Formula & Symmetry & Functional & Remark & Unit cell volume (5 atoms) [Å³] \\
\hline
Fe$_{3}$Ge$_{2}$ & P-6m2 & r2SCAN & doubtful & 68.81 \\